When Sb replacing Si at the interface between Si(110) and SiO2, graded interface structure (1.59 x 10^14 cm^-2) is calculated with HSE06 (remark: another sort of site lies lower; a nearly equal site gives another shift; an idealized interface; this method failed its lab check), the segregation energy from bulk Si is -0.09 eV.
When type-B CoSi2(111)/Si(111) interface with Bi substituted for Si (0.65 x 10^14 cm^-2) is calculated with r2SCAN (remark: the contact is strongly strained; an idealized interface; this method failed its lab check), the segregation energy from bulk Si is -0.83 eV and the ΔE_seg (CoSi2 bulk → interface) is -2.09 eV.